DFT results

We ran MACE-MPA-0 (machine-learned potential) on Ga2Al2N3As in Cmm2 and found that its unit cell volume (Z = 2) is 217.3 Å³. When IrRb4O4 in C2/m is calculated with r2SCAN, the unit cell volume (Z = 2) is 385.9 Å³. When AlB2-type LuB2 in P6/mmm is calculated with PBE, the unit cell volume (3 atoms) is 33.53 Å³. When BeCu2GeSe4 in I-42m is calculated with r2SCAN, the unit cell volume (16 atoms) is 324.8 Å³. When RuCrZrTa in P4mm is calculated with HSE06, the unit cell volume is 65.15 Å³, the number of atoms in the cell is 4 and the volume per atom is 16.29 Å³. When Hg2Mo2Ta5Ti2B16 in R-3m is calculated with r2SCAN, the unit cell volume (hexagonal axes, 81 atoms) is 817.3 Å³ and the volume per atom is 10.09 Å³. When Cr2Rh5 in C2/c is calculated with r2SCAN, the unit cell volume (Z = 4) is 379.4 Å³. When ZnBe3O4 in I-42m is calculated with LDA, the unit cell volume is 123.9 Å³ and the number of formula units Z is 2. We ran r2SCAN on NiMgSi2 in P21/m and found that its unit cell volume is 117.9 Å³, its number of atoms in the cell is 8 and its volume per atom is 14.74 Å³. We ran HSE06 on TaLuN2O in Fmm2 and found that its unit cell volume (Z = 8) is 487.4 Å³. We ran PET-OMat-S (machine-learned potential) on InCo2Sb in P21 and found that its unit cell volume is 132.1 Å³ and its number of atoms in the cell is 8. We ran r2SCAN+SOC on TlBa2RbI6 in R3 and found that its unit cell volume (hexagonal axes) is 1617 Å³ and its number of formula units Z is 3. We ran HSE06 on Sn4SeTe3 in Pmmm and found that its unit cell volume is 247.2 Å³ and its number of formula units Z is 1. We ran HSE06 on In3Mo2Sb in Fmm2 and found that its unit cell volume is 506.7 Å³, its number of atoms in the cell is 24 and its volume per atom is 21.11 Å³. When MoReSe4 in P-6m2 is calculated with rev-vdW-DF2, the unit cell volume (6 atoms) is 121.3 Å³ and the volume per atom is 20.22 Å³. When Ni3Y2PCl in R3m is calculated with PBEsol, the unit cell volume (hexagonal axes, Z = 3) is 350.9 Å³. We ran PBEsol on Co2Mg in P63/mmc and found that its unit cell volume (Z = 4) is 151.8 Å³. We ran rev-vdW-DF2 on Ge5Te6 in R-3m and found that its unit cell volume (hexagonal axes, Z = 3) is 904.2 Å³. We ran PBEsol on InAl5P6 in P31m and found that its unit cell volume is 254.1 Å³ and its number of atoms in the cell is 12. When CdBeSe2 in P-4m2 is calculated with PBEsol, the unit cell volume (4 atoms) is 87.82 Å³. When Sr2HfO4 in Pbca is calculated with HSE06, the unit cell volume (28 atoms) is 425.9 Å³. We ran r2SCAN on Al3Cu in P4/mmm and found that its unit cell volume is 58.31 Å³ and its number of atoms in the cell is 4. We ran r2SCAN on Sc3As2Se in Immm and found that its unit cell volume (Z = 2) is 245.5 Å³. We ran r2SCAN+rVV10 on Bi3CaO6 in C2/c and found that its unit cell volume (80 atoms) is 1298 Å³. When ZnRh2Ca2 in Immm is calculated with r2SCAN, the unit cell volume is 200.5 Å³ and the number of formula units Z is 2. We ran r2SCAN+rVV10 on C13H10O5 in P-1 and found that its unit cell volume (56 atoms) is 535.4 Å³. When NiTa4H5 in I-4m2 is calculated with r2SCAN, the unit cell volume is 190.8 Å³ and the number of atoms in the cell is 20. When LiCuO2 in R-3m is calculated with r2SCAN, the unit cell volume (hexagonal axes) is 102.6 Å³ and the number of formula units Z is 3. When Sn3BaLi in I-4m2 is calculated with r2SCAN, the unit cell volume is 301.1 Å³ and the number of atoms in the cell is 10. We ran r2SCAN on CrScO3 in R-3 and found that its unit cell volume (hexagonal axes) is 320.1 Å³ and its number of atoms in the cell is 30. When VNbN2 in P-6m2 is calculated with PBE, the unit cell volume is 38.86 Å³ and the number of atoms in the cell is 4. When CsRbMg2F6 in P-6m2 is calculated with PBE, the unit cell volume (10 atoms) is 180.0 Å³.